With DFT (PBE), we obtain for BaCdSn2O6 [R3] a unit cell volume (hexagonal axes) of 451.9 Å³, a number of formula units Z of 3 and a volume per atom of 15.06 Å³. Calculations on Cd2(SeO3)(SeO4) [Cm] with r²SCANh yield a volume of the conventional unit cell (Z = 2) of 347.4 Å³. Calculations on C54-TiSi2 with PET-MAD-S 1.6 (machine-learned potential) yield a cell volume of 332.5 Å³ and a number of formula units Z of 8. With DFT (PBEsol), we obtain for Au2CuSn3 [C2/m] a unit cell volume of 505.8 Å³, a number of formula units Z of 4 and a volume per atom of 21.08 Å³. With r²SCAN+rVV10, we obtain for the zinc tin telluride Zn2SnTe4 [P-42m] a volume of the conventional unit cell of 220.3 Å³, a number of atoms in the cell of 7 and a volume per atom of 31.47 Å³. Calculations on BN [F-43m] with PBE+D3(BJ) yield a cell volume (8 atoms) of 46.84 Å³ and a volume per atom of 5.855 Å³. With r²SCAN+D3(BJ)+SOC, we obtain for Na5CuSbAs [R3m] a volume of the conventional unit cell (hexagonal axes) of 566.7 Å³ and a number of atoms in the cell of 24. Calculations on the nickel platinum silicide NiPt3Si4 [P2_1/m] with r2SCAN meta-GGA yield a unit cell volume of 229.1 Å³, a number of atoms in the cell of 16 and a volume per atom of 14.32 Å³. With rigid-ion Morse (force field), we obtain for ZrTiO4 [Pmma] a unit cell volume of 155.7 Å³ and a number of atoms in the cell of 12. Calculations on the hafnium titanium niobium silicide Hf2TiNbSi4 [Pmmm] with DFT (PBE) yield a unit cell volume of 131.8 Å³ and a number of atoms in the cell of 8. Calculations on TiNbRu2 intermetallic [P4/mmm] with DFT (PBEsol) yield a unit cell volume (Z = 1) of 59.04 Å³. Calculations on PbB2SiO6 [R-3] with DFT (PBE) yield a cell volume (hexagonal axes, 30 atoms) of 322.6 Å³. Calculations on GeNbCl8 [Cmmm] with r²SCAN+rVV10 yield a volume of the unit cell of 1056 Å³, a number of formula units Z of 4 and a volume per atom of 26.40 Å³. Calculations on the lithium molybdenum bromide Li5MoBr8 [Cmmm] with r²SCAN+U yield a volume of the unit cell (Z = 2) of 663.6 Å³. With PET-OMat-S (machine-learned potential), we obtain for the lithium manganese vanadium fluoride LiMnVF6 [P4_2nm] a volume of the conventional unit cell of 221.2 Å³ and a number of atoms in the cell of 18. With DFT-LDA, we obtain for the lead antimonide PbSb [P6_3/mmc] a cell volume of 120.4 Å³, a number of atoms in the cell of 4 and a volume per atom of 30.09 Å³.